Computed values

a bct In(110)/cubic In<sub>2</sub>O<sub>3</sub>(100) stack was studied in r2SCAN+rVV10, where its d<sub>min</sub> (film–substrate) equals 2.11 Å. SrV(AsO<sub>4</sub>)<sub>2</sub> [C2/m, no. 12] was studied in r2SCAN+U, where its Pugh's ratio B/G equals 1.42, its compressional wave velocity equals 5.42 km s⁻¹, its speed of sound (transverse waves) equals 3.27 km s⁻¹, its Debye velocity equals 3.62 km s⁻¹, its Debye temperature equals 452 K and its minimum lattice thermal conductivity equals 1.2 W/m·K. CaLaGa [P6<sub>3</sub>/mmc, no. 194] was studied in r²SCAN, where its percentage of solar radiation absorbed by an opaque slab equals 45 %, its visible light transmission (VLT) through a 10 nm film equals 22 %, its width of the hyperbolic region equals 0.00 eV and its average interband ε₂ between 800 and 2500 nm equals 28. the Pt<sub>3</sub>In (100) surface [I4/mmm, no. 139] (6.1 Å thick) was studied in GGA-PBEsol, where its WF equals 5.12 eV. Within r²SCAN, ScFeAl<sub>5</sub> [P4/mmm, no. 123] is found to have a K<sub>0</sub> of 98 GPa. TiRhGa [P6<sub>3</sub>/mmc, no. 194] was studied in r²SCAN, where its imaginary part of the interband dielectric function at 0.5 eV equals 67, its imaginary part of the interband dielectric function at 0.75 eV equals 82, its imaginary part of the interband dielectric function at 1 eV equals 51, its imaginary part of the interband dielectric function at 1.25 eV equals 35, its imaginary part of the interband dielectric function at 1.5 eV equals 26 and its imaginary part of the interband dielectric function at 2 eV equals 22. Within GW (G0W0 from r2SCAN), ordered Mg<sub>0.75</sub>Cd<sub>0.25</sub>O [Cmmm, no. 65] is found to have a calculated smallest valence-to-conduction band separation at the same k-point of 5.16 eV, a QP renormalization factor Z<sub>VBM</sub> of 0.79, a Z(CBM) of 0.84, a calculated band gap including spin-orbit coupling of 4.86 eV and a calculated SOC-corrected minimum direct gap of 5.16 eV. Ta4Nb3Au2 [C2/m] was studied in r²SCAN, where its K<sub>0</sub> equals 196 GPa. fluornatrocoulsellite (Na<sub>3</sub>CaMg<sub>3</sub>AlF<sub>14</sub>) was studied in r2SCAN + spin-orbit coupling, where its valence-band spin splitting equals 0.00 meV, its spin-splitting parameter α of the valence band equals 0.00 eV Å, its spin splitting of the conduction band equals 0.00 meV and its CB spin-splitting coefficient α equals 0.00 eV Å. Within GGA-PBEsol, IrRh<sub>5</sub>Co<sub>4</sub> [Cmmm, no. 65] (remark: not the ground state) is found to have a DOS within ~0.4 eV of E<sub>F</sub> of 1.492 states/eV per atom, an electron spin polarization in an energy window around E<sub>F</sub> of -1.89 %, a G<sub>VRH</sub> of 154.8 GPa, a Hill Young's modulus E<sub>H</sub> of 387.6 GPa, a highest phonon frequency at q = 0 for the cell used in the calculation of 263.5 1/cm and a maximum site-projected spin moment of 1.245 μB. C14 HfAl<sub>2</sub> [P6<sub>3</sub>/mmc, no. 194] was studied in r²SCAN, where its degree of current spin polarization (negative when minority-spin dominated) equals 0.00 %, its smallest principal plasma frequency equals 2.06 eV, its maximum plasma frequency over all directions equals 2.29 eV, its ρ × λ equals 40.8 10⁻¹⁶ Ω m², its resistivity times electron mean free path along the axis where the product is smallest equals 40.6 10⁻¹⁶ Ω m² and its product of bulk resistivity and mean free path along the least favourable axis equals 41.0 10⁻¹⁶ Ω m². NiRhPt [Cmcm] was studied in r²SCAN, where its N(E<sub>F</sub>) with SOC equals 1.14 per eV per atom and its atomisation energy per atom including spin-orbit effects equals 5.04 eV/atom. Within r2SCAN+rVV10, ordered Hg<sub>0.5</sub>Cd<sub>0.5</sub>Se [Cm, no. 8] is found to have a rigidity modulus of 13.5 GPa, a Young's modulus of 37.4 GPa, a ν of 0.38, a mass density of 6.81 g/cm^3, a bulk modulus under hydrostatic loading of 53.7 GPa and an elastic anisotropy (universal index) of 1.5. Within r2SCAN+rVV10, Rb<sub>4</sub>Y<sub>3</sub>PaSe<sub>8</sub> [R-3m, no. 166] is found to have a calculated band gap including spin-orbit coupling of 0.00 eV. Within SCAN, KYIn<sub>2</sub>Cl<sub>6</sub> [R3, no. 146] ([1-100]–[0001] shear strain: +3%) (remark: doubtful) is found to have a hole conductivity effective mass (directional harmonic mean) of 4.059 mₑ. ordered CuBr<sub>0.5</sub>Cl<sub>1.5</sub> [C2/m, no. 12] was studied in r2SCAN+U+rVV10, where its mean atomic volume equals 22.0 Å³ per atom. Within r2SCAN+DMFT at 600 K with a fixed double counting, Fe<sub>5</sub>Pt<sub>3</sub> [Cmmm, no. 65] is found to have a magnetic-ion character at the poorer band edge in DMFT, set to 0 if gapless or if a wide band determines the gap of 0.00 % and an average long-lived magnetic moment of the Fe atoms from DMFT of 2.25 μB. Within r2SCAN+rVV10, WMoTeSeS<sub>2</sub> [P3m1, no. 156] is found to have a K<sub>0</sub> of 54 GPa. Within r²SCAN, Mn<sub>2</sub>CoGe [Imm2, no. 44] is found to have a K<sub>0</sub> of 114 GPa. La<sub>3</sub>NiSi<sub>3</sub> [Imm2, no. 44] was studied in r²SCAN, where its K<sub>0</sub> equals 70 GPa. Zirconium incorporated on the indium sublattice in D019 Ti<sub>3</sub>In (25% Zr doping) was studied in HSE06, where its DOS within ~0.4 eV of E<sub>F</sub> equals 0.661 states/eV per atom. Within r2SCAN+rVV10 with HSE06 band edges, cubic NaBr(100) grown on cubic CsF(100) is found to have a hole barrier from the film into the substrate of 2.17 eV and an electron barrier from the substrate into the film of 0.160 eV. AcCuTeO6 [P312] (+1.2% shear strain between [11-20] and [0001]) was studied in HSE06 (remark: without LO-TO splitting), where its top zone-centre optical mode equals 732 1/cm. the Ba<sub>2</sub>TmNbO<sub>6</sub> (100) surface [Fm-3m, no. 225] (TmNbO<sub>4</sub> termination above O, from the bulk band edges) was studied in r²SCAN (remark: 4f levels left out), where its surface IP equals 5.72 eV.